[DFT (PBEsol)] Ga2Hf5N3 (R-3m), compare: mixture: volume in PBEsol = 14.36 Å³ per atom, formation energy in PBEsol = -1.346 eV per atom